Within r2SCAN, LaNi2B2 in C2/c is found to have a stiffness coefficient c11 of 271 GPa, a stiffness coefficient c12 of 109 GPa, a stiffness coefficient c13 of 92.7 GPa, a stiffness coefficient c22 of 193 GPa, a stiffness coefficient c23 of 142 GPa and a stiffness coefficient c33 of 224 GPa.
Ge2SnTe4 in C2/m (-0.8% biaxial strain in the (001) plane) was studied in r2SCAN, where its average volume per atom equals 30.1 Å3/atom.
Bi2Sc3SbO12 in P2/c was studied in r²SCAN+rVV10, where its heat of formation equals -2.34 eV/atom.
Ba4MgAg3 in Pmm2 was studied in r2SCAN, where its barium 5d density of states at the Fermi energy per eV per barium atom equals 0.97 and its silver 4d density of states at the Fermi energy per eV per silver atom equals 0.025.
Within HSE06, a vacancy of Ge next to interstitial F in diamond-cubic Ge in Fd-3m is found to have an association energy ((Vac(Ge)–F(i))• formed from Vac(Ge)× + F(i)•, > 0 is attractive) of 1.71 eV, an association energy ((Vac(Ge)–F(i))× formed from Vac(Ge)′ + F(i)•, > 0 is attractive) of 1.83 eV, an association energy ((Vac(Ge)–F(i))′ formed from Vac(Ge)× + F(i)′, > 0 is attractive) of 1.58 eV, an association energy ((Vac(Ge)–F(i))′′ formed from Vac(Ge)′ + F(i)′, > 0 is attractive) of 1.22 eV and an association energy ((Vac(Ge)–F(i))′′′ formed from Vac(Ge)′′ + F(i)′, > 0 is attractive) of 0.81 eV.
Within r²SCAN+rVV10, NaPbInCl6 in P-31c is found to have an effective mass of holes in the a–b plane of 2.2 mₑ and a c-axis hole effective mass of 0.93 mₑ.
Ba2AuIn7 in P4mm was studied in r2SCAN, where its closest Au–In contact distance equals 2.73 Å, its In–In nearest-neighbor distance equals 2.85 Å and its closest Ba–In contact distance equals 3.68 Å.
Sr2ZrTiO6 in Fm-3m was studied in r2SCAN, where its highest zero-field quadrupole resonance frequency of the O nuclei equals 0.057 MHz.
TlPdTc2O8 in P-1 was studied in r2SCAN, where its density-of-states mass of conduction electrons equals 3.4 mₑ, its effective DOS N_c (T = 300 K) equals 1.6e+20 cm^-3, its separation between the lowest conduction band and the next one of the same spin equals 0.25 eV, its hole effective mass m_p* equals 4.6 mₑ, its m_dh* equals 7.2 mₑ and its effective density of states in the valence band at 300 K equals 4.9e+20 cm^-3.
Within r2SCAN, a random alloy of Cu0.25Ag0.75AlSe2 in I-42d is found to have an average volume per atom of 23.8 Å3/atom.
In2W3O12 in Pbcn (biaxially strained by +1.5% in the (001) plane) was studied in PBEsol, where its wavenumber of the lowest-lying optical phonon at the Brillouin zone centre (negative if imaginary) equals 29.16 1/cm.
Within r²SCAN and r²SCAN+rVV10, Ba2AgBi in Fm-3m is found to have a clamped-ion dielectric permittivity ε(∞) of 25.7, an ionic dielectric constant of 12.5, a real part of the refractive index of 5.07, an optical anisotropy Δn of 0.000, a reflectance in the transparent region below the gap of 0.449 and a clamped-ion polarisability of 30.9 Å³ per formula unit.
CdSbP(100) in C2 (film 8.8 angstroms in thickness) was studied in HSE06, where its calculated bandgap energy equals 1.20 eV.
Within r2SCAN, Zr2Cr3Fe in C2/m is found to have a (ρλ)_max (worst transport axis) of 18.1 ×10⁻¹⁶ Ω m² and a spin polarization P of the electric current of -16 %.
Holes trapped by the film itself in HfSiO4 glass was studied in HSE06 (remark: this method failed its lab check; a learned potential made the glass), where its CTL standard deviation across sites, (+2/+1), relative to E_VBM equals 0.42 eV, its CTL standard deviation across sites, (+1/0), relative to E_VBM equals 0.19 eV and its CTL standard deviation across sites, (+2/0), relative to E_VBM equals 0.28 eV.
Ag2PtO4 in C2/m was studied in r2SCAN, where its calculated bandgap energy equals 0.00 eV.
Within r²SCAN+rVV10, Al6Ge5(10-11)/MgNb2O6(100) is found to have a shortest interatomic distance across the interface of 1.78 Å and an interface dipole (ID) of 2.15 eV.
In vacancy in CaIn2S4 in Cccm was studied in r²SCAN with HSE06 band edges, where its zero-phonon line (ZPL) for electron capture at q = -2 equals 1.39 eV, its Franck–Condon shift for electron capture at charge -2 equals 0.63 eV, its avg. phonon energy (e⁻ capture at q = -2) equals 21 meV, its lower bound on the HR factor for electron capture at charge -2 equals 30.0, its classical energy barrier to non-radiative electron capture by the defect in charge state -2 equals 0.23 eV and its emission maximum assuming radiative electron capture by a center of charge -2 equals 0.76 eV.
Within r2SCAN, Hf2GaC in R-3m (+1.5% uniaxial strain along [11-20]) is found to have a unit-cell parameter c of 20.71 Å, a crystallographic density D_x of 11.21 g/cc, a mean nearest-neighbour distance of 2.425 Å, a d_min(Hf–first shell) of 2.262 Å, a first-shell Hf bond distance (max.) of 2.282 Å and a mean ε_trans of -0.330 %.
CaPt4Al6 in P-6m2 was studied in r2SCAN, where its calcium 3d density of states at the Fermi energy per eV per calcium atom equals 0.33, its platinum 5d density of states at the Fermi energy per eV per platinum atom equals 0.21 and its aluminum 3p density of states at the Fermi energy per eV per aluminum atom equals 0.38.
Within r2SCAN, a random mixed crystal of SrxBa1−xGd2O4 (x = 0.625) in Pnma is found to have an average sphere-integrated spin moment magnitude per Gd atom of 6.84 μB.
CuNi2Ti3(PO4)6 in P1 was studied in r²SCAN+U, where its average volume per atom equals 11.9 Å3/atom.
Within r²SCAN+rVV10 with HSE06 band edges, P63/mmc Zr(0001) on P21/m HfS3(001) (remark: this method failed a lab check: a barrier's change between two metals on one substrate) is found to have a barrier height Φ_Bn of -0.0562 eV and a barrier height Φ_Bp of 1.99 eV.
Within PBEsol, Mg2PtZn in P63/mmc is found to have a wavenumber of the lowest-lying optical phonon at the Brillouin zone centre (negative if imaginary) of 62.91 1/cm.